{"formula": "K4Ce3MnSe8", "sg": "R-3m", "xc": "r²SCAN+rVV10", "formation energy [eV/atom]": -1.8}
{"formula": "NbRe5N3", "sg": "P63mc", "xc": "r2SCAN", "formation energy [eV/atom]": -0.3}